Calculated properties

Al2 Ga3 N2 P3 [R3m] was studied in PBEsol, where its unit cell volume (hexagonal axes) equals 490.2 Å³ and its number of formula units Z equals 3.
Within r²SCAN, Cu2 Sc1 Zn1 [Fm-3m] is found to have a cell volume (16 atoms) of 231.2 Å³.
Cd2 K1 Mg2 P3 [R-3m] was studied in r²SCAN, where its unit cell volume (hexagonal axes, 24 atoms) equals 570.9 Å³ and its volume per atom equals 23.79 Å³.
TlRu11O44(IO3) [P1] was studied in optB86b-vdW, where its unit cell volume (Z = 1) equals 960.0 Å³.
Al1 In1 P2 [P3m1] was studied in PET-MAD-S 1.6 (machine-learned potential), where its volume of the unit cell equals 92.14 Å³, its number of formula units Z equals 1 and its volume per atom equals 23.04 Å³.
zinc-blende cadmium(II) selenide was studied in LDA, where its volume of the unit cell (Z = 4) equals 217.8 Å³.
O1 Pb3 Sb2 Sr1 [Imm2] was studied in TM, where its unit cell volume (14 atoms) equals 392.3 Å³.
Within r²SCANh, Ga1 La1 O6 Y2 [Cmc2₁] is found to have a conventional cell volume (Z = 4) of 560.0 Å³.